First-principles data

PBEsol+DMFT gives CsCl-type RuAl a Sommerfeld coefficient γ of 4.658 mJ/(mol K²).

PBEsol+DMFT predicts that FeZr2Ga2 [P4/mbm] (on the lattice of FeTi2Ga2) has a Sommerfeld coefficient γ of 14.720 mJ/(mol K²).

PBEsol+DMFT gives the (10-10) CoIn6Bi2 surface [P-62m] (6.9 Å film) a Sommerfeld coefficient γ of 17.253 mJ/(mol K²).

PBEsol+DMFT gives FeC2 [Immm] a Sommerfeld coefficient γ of 1.476 mJ/(mol K²).

PBEsol+DMFT gives TaMoN [P4/nmm] a Sommerfeld coefficient γ of 1.782 mJ/(mol K²).

PBEsol+DMFT gives Ni8LiCu3 [P-3m1] a Sommerfeld coefficient γ of 157.6 mJ/(mol K²).

PBEsol+DMFT gives TiAl3 [P63/mmc] a Sommerfeld coefficient γ of 6.260 mJ/(mol K²).

PBEsol+DMFT predicts that CdCu4S5 [I-4] (on the lattice of MnCu4S5) has a Sommerfeld coefficient γ of 16.47 mJ/(mol K²).